DFT results

Crystal  Symmetry  Theory  Result
Bi₃SbPO₄Cl  No. 1  MACE-MPA-0 (machine-learned potential)  volume of the unit cell (10 atoms) 200.8 Å³
Lu2BiO2  I4/mmm  r²SCAN+rVV10  volume of the unit cell (Z = 2) 187.1 Å³
In₂B₂N₃P  No. 160  r²SCAN+rVV10  volume of the unit cell (hexagonal axes) 282.3 Å³; number of formula units Z 3
Na₁₀GdSn₁₂  No. 217  PBE+U  volume of the unit cell 1440 Å³; number of formula units Z 2
palladium diphosphide  No. 62  r2SCAN  volume of the unit cell 204.0 Å³; number of formula units Z 4
zinc-blende SiGe  No. 216  PBE  volume of the unit cell 175.3 Å³; number of formula units Z 4; volume per atom 21.91 Å³
Ca2PdCuP2  Amm2  r2SCAN  volume of the unit cell (Z = 2) 230.9 Å³
Hf₃ScTi₄Sb₄  No. 107  HSE06  volume of the unit cell (Z = 2) 482.3 Å³
hafnium disulfide  No. 137  r²SCAN+rVV10  volume of the unit cell (6 atoms) 120.8 Å³
HfRuI₂Br₄  No. 12  PET-MAD-S 1.6+D3(BJ) (machine-learned potential)  volume of the unit cell 493.1 Å³; number of atoms in the cell 16; volume per atom 30.82 Å³
HfRuIrIn  F-43m  PET-OMAD-S (machine-learned potential)  volume of the unit cell 261.9 Å³; number of atoms in the cell 16
LaPd₂AsP  No. 107  vdW-DF-cx  volume of the unit cell 182.6 Å³; number of formula units Z 2
CdSb2  P-3m1  r2SCAN  volume of the unit cell 84.76 Å³; number of formula units Z 1
Hf₂FePdBi₂  No. 122  r2SCAN  volume of the unit cell 501.4 Å³; number of atoms in the cell 24
SrCaO₂  No. 141  r2SCAN  volume of the unit cell 249.9 Å³; number of atoms in the cell 16; volume per atom 15.62 Å³
Ga₆N₂P₂BiSb  No. 1  SG4  volume of the unit cell (Z = 1) 228.8 Å³
LuPd₂  No. 227  r2SCAN  volume of the unit cell 432.5 Å³; number of formula units Z 8
Ta₂VSiC₄  No. 156  r2SCAN  volume of the unit cell (8 atoms) 100.6 Å³
In₅PAs₃Sb  No. 44  PBEsol  volume of the unit cell 576.4 Å³; number of formula units Z 2
Cu₂ZrTe₃  No. 12  r²SCAN+rVV10  volume of the unit cell (24 atoms) 595.9 Å³
lanthanum oxyfluoride  No. 216  PBEsol  volume of the unit cell 184.9 Å³; number of atoms in the cell 12; volume per atom 15.41 Å³
Cd₅Be₂S₇  No. 160  PET-OMat-S (machine-learned potential)  volume of the unit cell (hexagonal axes) 952.0 Å³; number of formula units Z 3
Ca₂MgO₃  No. 164  r2SCAN  volume of the unit cell (6 atoms) 73.50 Å³
Fe6CoNi  P4/mmm  EAM (force field)  volume of the unit cell (8 atoms) 92.93 Å³; volume per atom 11.62 Å³
Rb2NaInO3  Cmme  r2SCAN  volume of the unit cell 542.6 Å³; number of formula units Z 4
calcium hydroxide  No. 14  r2SCAN  volume of the unit cell 189.6 Å³; number of atoms in the cell 20
RbCa₂₃Zr₃TaO₃₂  No. 38  r2SCAN  volume of the unit cell (Z = 2) 1763 Å³
holmium orthovanadate  No. 141  r²SCAN0  volume of the unit cell (24 atoms) 309.1 Å³
Sc₄OsC₄  No. 47  r2SCAN  volume of the unit cell 117.7 Å³; number of atoms in the cell 9
In₃AlP₂Sb₂  No. 25  PBEsol  volume of the unit cell 226.3 Å³; number of formula units Z 1; volume per atom 28.29 Å³
CaCuOS  No. 47  PBE  volume of the unit cell (4 atoms) 67.30 Å³
ZnTi6N4  Cmcm  r2SCAN  volume of the unit cell 494.6 Å³; number of formula units Z 4